Computed values

Compound & Space group & System & Functional & Remark & Result \\
\hline
MgZnSe2 & Pmm2 & - & HSE06 & - & relative energy E$_{rel}$ (reference: I-42d ordering) 3.177 meV per atom \\
hexagonal HgMoF$_{6}$ & P6$_{3}$/mmc & - & HSE06 & - & calculated minimum direct energy gap 0.860 eV \\
Co2B2O5 & P-1 & - & r2SCAN+U & - & E(VB) − E(VB−1) in the spin channel of the valence-band maximum 0.00 eV \\
cubic Cr$_{2}$Pt$_{6}$B & Fm-3m & - & r2SCAN & - & volume per atom 14.5 A^3/atom \\
Ta6PdSn & P3 & - & PET-OMAD-S (machine-learned potential) & without LO-TO splitting & ω$_{max}$(Γ) 225 cm⁻¹ \\
rhombohedral NaTl(BH$_{4}$)$_{2}$ & R-3m & - & r2SCAN & - & m$_{h}$* (ab plane) 1.1 m0; m$_{h}$* (∥ c) 0.72 m0 \\
cubic Eu$_{2}$CdTl & Fm-3m & - & r2SCAN & - & calculated band gap in the presence of spin-orbit coupling 0.00 eV \\
monoclinic PtP$_{2}$Br$_{8}$ & C2/m & - & HSE06 & - & calculated smallest valence-to-conduction band separation at the same k-point 2.40 eV; calculated band gap in the presence of spin-orbit coupling 2.25 eV; calculated smallest same-k valence-to-conduction gap with SOC 2.27 eV \\
monoclinic SrIn$_{2}$P$_{2}$ & P2$_{1}$/m & - & r2SCAN+rVV10 & - & elastic constant C$_{46}$ 1.9 GPa \\
monoclinic BaAg$_{2}$GeSe$_{3}$S & Cm & - & r2SCAN & - & volume per atom 26.1 A^3/atom \\
glassy Ge$_{40}$Sb$_{14}$Te$_{46}$ & - & - & r2SCAN+rVV10 & a learned potential made the glass; this method failed its lab check; its conductivities tend to be low & AF thermal conductivity at 100 K 0.154 W/(m·K); AF thermal conductivity at 150 K 0.161 W/(m·K); AF thermal conductivity at 200 K 0.164 W/(m·K); AF thermal conductivity at 250 K 0.165 W/(m·K); AF thermal conductivity at 400 K 0.166 W/(m·K); AF thermal conductivity at 500 K 0.166 W/(m·K) \\
(10-14)-oriented ilmenite-type NiMnO$_{3}$ surface & - & terminated by O over 2 O, from the bulk band edges & r2SCAN+U & - & surface ionization potential 7.33 eV \\